Computed values

Within DFT (r2SCAN), monoclinic Lu5Cu4Zr10N20 (#8) is found to have a mass per unit volume of 7.74 g/cc, an energy above the lowest-energy combination of other phases of 87 meV atom⁻¹, a crystal binding energy relative to isolated atoms of 6.39 eV/atom and a density of states at the Fermi energy of 0.22 per eV per atom.
tetragonal ZnIn2GeN4 (#82) was studied in DFT (r2SCAN), where its mass per unit volume equals 6.60 g/cc, its energy above the lowest-energy combination of other phases equals 35 meV atom⁻¹ and its crystal binding energy relative to isolated atoms equals 3.85 eV/atom.
a-Ni63Al29Ta8 was studied in DFT (r2SCAN) (remark: a learned potential made the glass; some cells are partly ordered), where its dens. equals 8.17 g/cc.
Within DFT (r2SCAN), orthorhombic Ba3AgHBrF3 (#44) is found to have a mass per unit volume of 5.08 g/cc and a crystal binding energy relative to isolated atoms of 4.30 eV/atom.
trigonal Mn2Sn (#157) was studied in DFT (r2SCAN), where its mass per unit volume equals 7.05 g/cc, its energy above the lowest-energy combination of other phases equals 89 meV atom⁻¹, its crystal binding energy relative to isolated atoms equals 3.21 eV/atom and its density of states at the Fermi energy equals 0.29 per eV per atom.
hexagonal SrLiBi (#187) was studied in DFT (r2SCAN), where its mass per unit volume equals 5.521 g/cc, its mean nearest-neighbour distance equals 3.038 Å, its unit cell dimension a equals 4.777 Å, its c equals 4.620 Å and its ⟨dNN⟩ (Li site, 3-fold coordination) equals 2.758 Å.
tetragonal Sc4ZrAg (#123) was studied in DFT (r2SCAN), where its mass per unit volume equals 4.56 g/cc.
Within r²SCAN+U, ErNi2ScO5 (Cmc21) is found to have a mass per unit volume of 7.12 g/cc.
Within r²SCAN+rVV10, Ga2GeTe (I-42d) is found to have a mass per unit volume of 5.39 g/cc, an energy above the lowest-energy combination of other phases of -15 meV atom⁻¹ and a crystal binding energy relative to isolated atoms of 3.38 eV/atom.
tetragonal HgSn2Bi2 (#139) was studied in r²SCAN+rVV10 (remark: elastically unstable), where its mass per unit volume equals 8.14 g/cc.
amorphous Si59Sr24La17 oxynitride with 34% N was studied in r²SCAN+rVV10 (remark: a learned potential made the glass), where its dens. equals 3.95 g/cc.
chalcopyrite MgSnAs2 was studied in r²SCAN+rVV10, where its mass per unit volume equals 4.44 g/cc, its energy above the lowest-energy combination of other phases equals -24 meV atom⁻¹ and its crystal binding energy relative to isolated atoms equals 3.25 eV/atom.
monoclinic Ti2BC (#12) was studied in DFT (r2SCAN), where its mass per unit volume equals 4.58 g/cc, its energy above the lowest-energy combination of other phases equals 12 meV atom⁻¹, its crystal binding energy relative to isolated atoms equals 6.76 eV/atom and its density of states at the Fermi energy equals 0.28 per eV per atom.
a-Co56B31W13 was studied in DFT (r2SCAN) (remark: a learned potential made the glass), where its mass density ρm equals 10.301 g/cc, its average coordination number equals 11.76, its bond length (mean) equals 2.395 Å and its energy of formation from the elements equals 0.015 eV/atom.
Within r²SCAN+rVV10, tetragonal La4Sb2Te (#122) is found to have a mass per unit volume of 6.86 g/cc, an energy above the lowest-energy combination of other phases of 36 meV atom⁻¹, a crystal binding energy relative to isolated atoms of 4.99 eV/atom and a density of states at the Fermi energy of 0.97 per eV per atom.
tetragonal BeCdPb2As4 (#121) was studied in r²SCAN+rVV10, where its mass per unit volume equals 6.66 g/cc, its energy above the lowest-energy combination of other phases equals 117 meV atom⁻¹, its crystal binding energy relative to isolated atoms equals 3.01 eV/atom and its density of states at the Fermi energy equals 0.05 per eV per atom.
Within DFT (r2SCAN), tetragonal TaO(AsO4) (#85) is found to have a mass per unit volume of 6.43 g/cc, an energy above the lowest-energy combination of other phases of 15 meV atom⁻¹ and a crystal binding energy relative to isolated atoms of 5.79 eV/atom.
Within r²SCAN+rVV10, tetragonal BaCuZnGe2 (#119) is found to have a mass per unit volume of 6.71 g/cc, an energy above the lowest-energy combination of other phases of 21 meV atom⁻¹, a crystal binding energy relative to isolated atoms of 3.64 eV/atom and a density of states at the Fermi energy of 0.31 per eV per atom.
Within DFT (r2SCAN), tetragonal TiPt2Al5 (#139) is found to have a mass per unit volume of 7.862 g/cc, a mean nearest-neighbour distance of 2.599 Å, a unit cell dimension a of 4.035 Å, a c of 14.87 Å and a ⟨dNN⟩ (Pt site, 12-fold coordination) of 2.740 Å.
Within r²SCAN+rVV10, melt-quenched amorphous P10As8Se66Te16 (remark: a learned potential made the glass) is found to have a mass density ρm of 4.414 g/cc, a Young's modulus of 14.969 GPa, an average coordination number of 2.230, a bond length (mean) of 2.426 Å and an energy of formation from the elements of 0.049 eV/atom.
melt-quenched amorphous Sb24Se28Te28S20 was studied in r²SCAN+rVV10, where its mass density ρm equals 5.019 g/cc, its bond length (mean) equals 2.622 Å and its energy of formation from the elements equals -0.063 eV/atom.
Within DFT (r2SCAN), NaLi4CuSb2 (Cc) is found to have a mass per unit volume of 3.91 g/cc, an energy above the lowest-energy combination of other phases of 37 meV atom⁻¹ and a crystal binding energy relative to isolated atoms of 2.61 eV/atom.
orthorhombic Sr3FeTiO7 (#41) was studied in r²SCAN+U, where its mass per unit volume equals 5.20 g/cc and its energy above the lowest-energy combination of other phases equals 3 meV atom⁻¹.
Mg2WSe5 (Pnnm) was studied in r²SCAN+rVV10, where its mass per unit volume equals 4.32 g/cc, its energy above the lowest-energy combination of other phases equals 344 meV atom⁻¹ and its crystal binding energy relative to isolated atoms equals 3.82 eV/atom.